First-principles data

crystal  symmetry  functional  result
Mg3CdO4  Cmmm  DFT (r2SCAN)  cV(298 K) 0.635 J/(g K)
PSr  P-62m, hexagonal  r2SCAN+rVV10  elastic shear modulus 29.8 GPa; E 74.6 GPa; Poisson's ratio 0.25; density 3.50 g/cm³; bulk modulus 49.7 GPa; A^U 0.06